First-principles data

Ba2CaSnS4 (space group P2/m) was studied in r2SCAN+rVV10 shifted to the HSE06 gap, where its calculated absorption onset relative to the band gap equals 0.58 eV, its E_onset (direct absorption, α = 10/μm) equals 3.22 eV, its linear absorption coefficient (direct transitions, 589 nm) equals 0.00 per μm and its ideal solar cell efficiency for a 0.5 μm thick absorber with direct absorption only equals 7.2 %.

K2Li2CeS4 (space group C2/m) was studied in r2SCAN shifted to the HSE06 gap, where its calculated absorption onset relative to the band gap equals 0.38 eV, its E_onset (direct absorption, α = 10/μm) equals 2.77 eV, its linear absorption coefficient (direct transitions, 589 nm) equals 0.00 per μm and its ideal solar cell efficiency for a 0.5 μm thick absorber with direct absorption only equals 9.3 %.

Within r2SCAN shifted to the HSE06 gap with spin–orbit coupling, ordered Ba₀.₅Sr₁.₅Pb (space group Pmc2₁) is found to have a calculated absorption onset relative to the band gap of 0.24 eV, an E_onset (direct absorption, α = 10/μm) of 1.09 eV, a linear absorption coefficient (direct transitions, 589 nm) of 57 per μm and an ideal solar cell efficiency for a 0.5 μm thick absorber with direct absorption only of 1.8 %.

SrZnSnSe₄ (space group Ama2) was studied in r2SCAN+rVV10 shifted to the HSE06 gap, where its calculated absorption onset relative to the band gap equals 0.05 eV, its E_onset (direct absorption, α = 10/μm) equals 3.09 eV, its linear absorption coefficient (direct transitions, 589 nm) equals 0.00 per μm and its ideal solar cell efficiency for a 0.5 μm thick absorber with direct absorption only equals 8.0 %.